orthorhombic Cu1 K1 Se1 Te2 Zr1 [Cmcm] by r2SCAN+rVV10 -> V_zz at the K nucleus 0.65 ×10²¹ V/m², asymmetry parameter η of the K EFG tensor 0.08, absolute value of the nuclear quadrupole coupling constant of potassium 0.949 MHz, highest nuclear quadrupole resonance frequency of potassium 0.475 MHz, V_zz at the Cu nucleus 1.87 ×10²¹ V/m², asymmetry parameter η of the Cu EFG tensor 0.78
monoclinic Ac2 Fe1 Mg1 O6 [C2/m] by r2SCAN+U -> V_zz at the Ac nucleus 10.9 ×10²¹ V/m², asymmetry parameter η of the Ac EFG tensor 0.54
hexagonal SrNiO3 [P63/mmc] by r2SCAN+U -> V_zz at the Sr nucleus 8.12 ×10²¹ V/m², asymmetry parameter η of the Sr EFG tensor 0.00, absolute value of the nuclear quadrupole coupling constant of strontium 59.9 MHz, highest nuclear quadrupole resonance frequency of strontium 9.99 MHz, V_zz at the Ni nucleus 1.45 ×10²¹ V/m², asymmetry parameter η of the Ni EFG tensor 0.00
tetragonal Ba1 Cl1 La1 O2 [P4mm] by r2SCAN+rVV10 -> V_zz at the Ba nucleus 7.29 ×10²¹ V/m², asymmetry parameter η of the Ba EFG tensor 0.00, absolute value of the nuclear quadrupole coupling constant of barium 41.6 MHz, highest nuclear quadrupole resonance frequency of barium 20.8 MHz, V_zz at the La nucleus 19.2 ×10²¹ V/m², asymmetry parameter η of the La EFG tensor 0.00